Calculated properties

Within DFT-HSE06, Si vacancy in Ba3Si2As4 (C2/c) (remark: further charges may be stable) is found to have a transition level above valence band (+2/0) of 0.96 eV and a transition level below conduction band (+2/0) of 0.36 eV.
Electrons in In2SeS2 (P-3m1, No. 164) was studied in HSE06+SOC, where its Seebeck coefficient at 300 K (doping 1e+18 per cm³) equals -426 μV/K, its Seebeck coefficient at 300 K (doping 1e+19 per cm³) equals -233 μV/K and its Seebeck coefficient at 300 K (doping 1e+20 per cm³) equals -81 μV/K.
antifluorite Be2C was studied in DFT-r2SCAN, where its mean phonon frequency (Be) equals 607 cm-1 and its mean phonon frequency (C) equals 661 cm-1.
intermetallic YScPd2Ga2 (P-3m1, No. 164) was studied in HSE03, where its density of states within about 0.2 eV of the Fermi level equals 0.470 states/eV per atom.
the interface of MgSe with MgS0.75Se0.0625Te0.1875 on a (001) MgS0.75Se0.0625Te0.1875 substrate was studied in HSE06+SOC, where its electron barrier from the first layer into the second equals 0.0883 eV, its hole barrier from the first layer into the second equals -0.297 eV, its calculated first layer's gap equals 3.54 eV and its calculated second layer's gap equals 3.33 eV.
Within r²SCAN+rVV10, Hf2ON2 (P1) is found to have a volume of 12.6 Å³/atom.
Within r²SCAN+SOC, CrPO4F (C2/c, No. 15) is found to have a magnetic anisotropy constant of 0.036 MJ/m³, a magnetic anisotropy energy of 0.018 meV per magnetic atom and a spin magnetisation of 0.29 T.
Within DFT-r2SCAN, HfNi4Pd (F-43m) (remark: metallic, and in good metals electrons carry most of the heat) is found to have a bulk over shear modulus of 2.08, a longitudinal sound speed of 5.48 km/s, a transverse sound speed of 2.97 km/s, a mean sound speed of 3.31 km/s, a Debye temperature of 424 K and a minimum lattice thermal conductivity of 1.2 W/(m K).